Calculated properties

BiCuO2 in P21/m, at 600 K
functional: r2SCAN+rVV10
lattice thermal conductivity (a): 2.9 W/(m K)
lattice thermal conductivity (b): 3.3 W/(m K)
lattice thermal conductivity (c): 2.0 W/(m K)

GaS (gallium(II) sulfide) in R3m, at 600 K
functional: r2SCAN+rVV10
lattice thermal conductivity: 12 W/(m K)
isotopically pure lattice thermal conductivity: 12 W/(m K)
lattice thermal conductivity in 100 nm grains: 7.1 W/(m K)
lattice thermal diffusivity: 6.3 mm²/s
isochoric heat capacity: 1.87 MJ/(m³ K)
heat capacity weighted anharmonic linewidth percent of frequency: 1.3

RbTaWO6 in Ima2, at 300 K
functional: r²SCAN
lattice thermal conductivity (a): 2.2 W/(m K)
lattice thermal conductivity (b): 2.1 W/(m K)
lattice thermal conductivity (c): 1.7 W/(m K)

Ti8ON7 in Fm-3m, at 600 K
functional: r²SCAN
remark: metallic, and in good metals electrons carry most of the heat; by r2SCAN, their part is 23 W/(m K) at 300 K; the lattice part leaves out scattering by electrons, so may be too high
lattice thermal conductivity: 17 W/(m K)
isotopically pure lattice thermal conductivity: 17 W/(m K)
lattice thermal conductivity in 100 nm grains: 9.3 W/(m K)
lattice thermal diffusivity: 4.2 mm²/s
isochoric heat capacity: 4.00 MJ/(m³ K)
heat capacity weighted anharmonic linewidth percent of frequency: 3.1

ordered Sn0.75Ge0.25S in Pm, at 600 K
functional: r2SCAN+rVV10
lattice thermal conductivity: 1.1 W/(m K)
isotopically pure lattice thermal conductivity: 1.2 W/(m K)
lattice thermal conductivity in 100 nm grains: 0.99 W/(m K)
lattice thermal diffusivity: 0.66 mm²/s
isochoric heat capacity: 1.73 MJ/(m³ K)
heat capacity weighted anharmonic linewidth percent of frequency: 4.9

CaSn2Te3 in Immm, at 300 K
functional: r2SCAN+rVV10
lattice thermal conductivity: 1.6 W/(m K)
isotopically pure lattice thermal conductivity: 1.6 W/(m K)
lattice thermal conductivity in 100 nm grains: 1.4 W/(m K)
lattice thermal diffusivity: 1.2 mm²/s
isochoric heat capacity: 1.27 MJ/(m³ K)
heat capacity weighted anharmonic linewidth percent of frequency: 4.4

RbCr5S8 in C2/m, at 600 K
functional: r²SCAN
lattice thermal conductivity: 2.8 W/(m K)
isotopically pure lattice thermal conductivity: 2.8 W/(m K)
lattice thermal conductivity in 100 nm grains: 2.4 W/(m K)
lattice thermal diffusivity: 1.3 mm²/s
isochoric heat capacity: 2.12 MJ/(m³ K)
heat capacity weighted anharmonic linewidth percent of frequency: 2.2

In3AsSe3 in Cm, at 600 K
functional: r2SCAN+rVV10
lattice thermal conductivity (a): 0.85 W/(m K)
lattice thermal conductivity (b): 1.3 W/(m K)
lattice thermal conductivity (c): 0.77 W/(m K)

InMoO4 in P21/c, at 300 K
functional: r2SCAN+U
lattice thermal conductivity (a): 4.2 W/(m K)
lattice thermal conductivity (b): 6.8 W/(m K)
lattice thermal conductivity (c): 6.0 W/(m K)

Cu2GaAlSe4 in I-4, at 300 K
functional: r²SCAN
lattice thermal conductivity (a): 6.7 W/(m K)
lattice thermal conductivity (b): 6.7 W/(m K)
lattice thermal conductivity (c): 6.8 W/(m K)

Cs2LiVO4 in Cmc21, at 300 K
functional: r²SCAN
lattice thermal conductivity: 1.0 W/(m K)
isotopically pure lattice thermal conductivity: 1.0 W/(m K)
lattice thermal conductivity in 100 nm grains: 0.90 W/(m K)
lattice thermal diffusivity: 0.60 mm²/s
isochoric heat capacity: 1.73 MJ/(m³ K)
heat capacity weighted anharmonic linewidth percent of frequency: 5.3

ZnScRhO4 in Imma, at 600 K
functional: r²SCAN
lattice thermal conductivity: 11 W/(m K)
isotopically pure lattice thermal conductivity: 11 W/(m K)
lattice thermal conductivity in 100 nm grains: 6.7 W/(m K)
lattice thermal diffusivity: 3.3 mm²/s
isochoric heat capacity: 3.39 MJ/(m³ K)
heat capacity weighted anharmonic linewidth percent of frequency: 2.1

MnSnO4 in I-4m2, at 300 K
functional: r2SCAN+U
lattice thermal conductivity: 14 W/(m K)
isotopically pure lattice thermal conductivity: 14 W/(m K)
lattice thermal conductivity in 100 nm grains: 9.3 W/(m K)
lattice thermal diffusivity: 5.5 mm²/s
isochoric heat capacity: 2.54 MJ/(m³ K)
heat capacity weighted anharmonic linewidth percent of frequency: 2.1

smithsonite (zinc carbonate), at 600 K
functional: r²SCAN
lattice thermal conductivity: 2.9 W/(m K)
isotopically pure lattice thermal conductivity: 2.9 W/(m K)
lattice thermal conductivity in 100 nm grains: 2.5 W/(m K)
lattice thermal diffusivity: 0.78 mm²/s
isochoric heat capacity: 3.67 MJ/(m³ K)
heat capacity weighted anharmonic linewidth percent of frequency: 4.6

BaGeB2S6 in P1, at 600 K
functional: r²SCAN
lattice thermal conductivity (a): 1.9 W/(m K)
lattice thermal conductivity (b): 1.6 W/(m K)
lattice thermal conductivity (c): 1.5 W/(m K)

CuTeSeCl in P21/c, at 300 K
functional: r2SCAN+rVV10
lattice thermal conductivity: 1.3 W/(m K)
isotopically pure lattice thermal conductivity: 1.3 W/(m K)
lattice thermal conductivity in 100 nm grains: 0.94 W/(m K)
lattice thermal diffusivity: 0.83 mm²/s
isochoric heat capacity: 1.59 MJ/(m³ K)
heat capacity weighted anharmonic linewidth percent of frequency: 2.9

NdCrOSe2 in C2/m, at 300 K
functional: r²SCAN
lattice thermal conductivity (a): 5.8 W/(m K)
lattice thermal conductivity (b): 8.6 W/(m K)
lattice thermal conductivity (c): 5.1 W/(m K)

Ba2SeF2 in I4/mmm, at 600 K
functional: r2SCAN+rVV10
lattice thermal conductivity (a): 2.3 W/(m K)
lattice thermal conductivity (b): 2.3 W/(m K)
lattice thermal conductivity (c): 1.3 W/(m K)

CuTiO3 (copper titanate) in P-1, at 600 K
functional: r²SCAN
lattice thermal conductivity: 4.5 W/(m K)
isotopically pure lattice thermal conductivity: 4.5 W/(m K)
lattice thermal conductivity in 100 nm grains: 3.6 W/(m K)
lattice thermal diffusivity: 1.2 mm²/s
isochoric heat capacity: 3.64 MJ/(m³ K)
heat capacity weighted anharmonic linewidth percent of frequency: 6.0

RbPSe2S in Immm, at 300 K
functional: r2SCAN+rVV10
lattice thermal conductivity (a): 0.63 W/(m K)
lattice thermal conductivity (b): 0.30 W/(m K)
lattice thermal conductivity (c): 0.44 W/(m K)

Ba2SrRuO6 in I4/m, at 300 K
functional: r²SCAN
lattice thermal conductivity: 1.2 W/(m K)
isotopically pure lattice thermal conductivity: 1.2 W/(m K)
lattice thermal conductivity in 100 nm grains: 1.1 W/(m K)
lattice thermal diffusivity: 0.54 mm²/s
isochoric heat capacity: 2.25 MJ/(m³ K)
heat capacity weighted anharmonic linewidth percent of frequency: 6.0

NiCr2O4 (nickel chromite) in Ima2, at 300 K
functional: r2SCAN+U
lattice thermal conductivity (a): 14 W/(m K)
lattice thermal conductivity (b): 12 W/(m K)
lattice thermal conductivity (c): 19 W/(m K)

Zr3Ni4Bi2Sb2 in I-42m, at 300 K
functional: r²SCAN
lattice thermal conductivity (a): 6.4 W/(m K)
lattice thermal conductivity (b): 6.4 W/(m K)
lattice thermal conductivity (c): 5.9 W/(m K)

Mg2InCr3S8 in R-3m, at 600 K
functional: r²SCAN
lattice thermal conductivity: 5.6 W/(m K)
isotopically pure lattice thermal conductivity: 5.6 W/(m K)
lattice thermal conductivity in 100 nm grains: 3.4 W/(m K)
lattice thermal diffusivity: 2.7 mm²/s
isochoric heat capacity: 2.03 MJ/(m³ K)
heat capacity weighted anharmonic linewidth percent of frequency: 1.6